Calculated properties

| compound | space group | system | method | remark | E_form (E_F at midgap) [eV] |
|---|---|---|---|---|---|
| LaGaOS2 | Pbcm, no. 57 | vacant sulfur site, site 4d at 0.34 0.51 0.25, in the growth that favours it most | r2SCAN with HSE06 band edges | further charges may be stable | 1.34 |
| rubidium indium sulfide (RbIn5S8) | C2/m, no. 12 | nitrogen on the sulfur site, site 4i at 0.08 0 0.63, in the growth that favours it most | r2SCAN with HSE06 band edges | - | 2.67 |
| strontium calcium hafnium oxide (SrCa3Hf4O12) | Pm, no. 6 | hafnium on the calcium site, site 1a at 0.48 0 0.51, in the growth that favours it most | r2SCAN with HSE06 band edges | further charges may be stable | -2.07 |
| C14H12Ag2N8S2 | Aea2, no. 41 | vacant sulfur site, in equilibrium with the phases into which the crystal would decompose | r2SCAN+rVV10 with HSE06 band edges | - | 0.81 |
| FrSc(SeO4)2 | P-3, no. 147 | chlorine on the oxygen site, site 2d at 1/3 2/3 0.13, in equilibrium with the phases into which the crystal would decompose | r2SCAN with HSE06 band edges | - | 1.74 |
| zinc beryllium telluride (Zn3BeTe4) | I-42m, no. 121 | aluminum on the beryllium site, in the growth that favours it most | r2SCAN+rVV10 with HSE06 band edges | - | 0.55 |
| C9H8O4S | P-1, no. 2 | fluorine on the oxygen site, site 2i at 0.24 0.61 0.89, in equilibrium with the phases into which the crystal would decompose | r2SCAN+rVV10 with HSE06 band edges | - | 2.18 |
| HgGa4Sb4Te | R3m, no. 160 | lithium on the mercury site, in the growth that favours it most | r2SCAN+rVV10 with HSE06 band edges | - | 0.30 |
| Ba3MgSb2O9 | P63/mmc | Si on Sb's site, in the growth that favours it most | r2SCAN with HSE06 band edges | further charges may be stable | 1.52 |
| Bi2PdZrO6 | C2 | Sn on Bi's site, in the growth that favours it most | r2SCAN with HSE06 band edges | further charges may be stable | 1.86 |
| SbAsTeSe2 | R3m | As on Sb's site, in the growth that favours it most | r2SCAN+rVV10 with HSE06 band edges | - | 0.10 |
| barium yttrium gallium telluride (Ba2YGaTe5) | Cmc21, no. 36 | vacant tellurium site, site 4a at 0 0.5 0.92, in the growth that favours it most | r2SCAN+rVV10 with HSE06 band edges | further charges may be stable | 1.17 |
| KNaSmTaO5 | P4/nmm, no. 129 | vacant potassium site, in the growth that favours it most | r2SCAN with HSE06 band edges | further charges may be stable | 0.05 |
| NaLi3SiO4 | I41/a, no. 88 | lithium on the sodium site, in the growth that favours it most | r2SCAN with HSE06 band edges | - | 0.30 |
| KLYF | P21/c, no. 14 | native fluorine interstitial, in the growth that favours it most | r2SCAN with HSE06 band edges | - | -0.75 |
| zirconium dioxide | P42/nmc, no. 137 | lanthanum on the zirconium site, in the growth that favours it most | r2SCAN with HSE06 band edges | - | 0.82 |